{"formula": "orthorhombic calcium ethanedioate", "sg": "Pmna, #53", "xc": "r2SCAN", "unit cell volume [Å³]": 437.1, "number of atoms in the cell": 28}
{"formula": "cubic LiMgHgP", "sg": "F4̄3m, #216", "xc": "LDA", "unit cell volume (16 atoms) [Å³]": 275.0, "volume per atom [Å³]": 17.19}
{"formula": "Na2SnMg2Te4", "sg": "C2/m", "xc": "PBEsol", "unit cell volume [Å³]": 555.9, "number of formula units Z": 2}
{"formula": "MgHg3As16", "sg": "P1", "xc": "r2SCAN", "cell volume [Å³]": 503.0, "number of atoms in the cell": 20, "volume per atom [Å³]": 25.15}